Calculated properties

At the r2SCAN+rVV10 with HSE06 band edges level, tetragonal Pt2Si(112) deposited on rhombohedral RbIO3(11-20) (remark: this method failed a lab check: a barrier's change between two metals on one substrate) shows a Schottky barrier Φ_n of 0.90 eV and a Schottky barrier Φ_p of 2.69 eV. At the r2SCAN+rVV10 with HSE06 band edges level, CaF2-type NiSi2(110) deposited on cubic SiC2N4(110) (remark: this method failed a lab check: a barrier's change between two metals on one substrate) shows a Schottky barrier Φ_n of 2.76 eV and a Schottky barrier Φ_p of 2.80 eV. At the r2SCAN+rVV10 with HSE06 band edges level, cubic CoSi2(110) deposited on cubic Cu3TaS4(110) (remark: this method failed a lab check: a barrier's change between two metals on one substrate) shows a Schottky barrier Φ_n of 1.42 eV and a Schottky barrier Φ_p of 1.43 eV. According to r2SCAN+rVV10 with HSE06 band edges, baddeleyite-structured ZrO2(001) covered by Ga(010) has a Schottky barrier Φ_n of 0.96 eV.